Simulation summary

crystal; symmetry; system; theory; theoretical VBM–CBM gap [eV]
Zn3CaO4; P-4m2; -; r²SCAN; 1.64
YCuSrS3; Cmcm; lattice parameters set to SrCuBiS3 values; mTASK; 2.46
Co2NbB2; Fmmm; -; LDA; 0.00
ordered AlP0.6Sb0.4; R3m; -; HISS; 1.19
ZnCu2GeTeS3; Cm; -; HSE06; 1.13
sodium hydrosulfide; P21/m; -; rSCAN; 3.85
Pd3SnO6; Cmmm; -; HSE06; 0.00
AlKSeS; P-1; ordered, space group P-1, 43% unlike pairs; TM; 3.07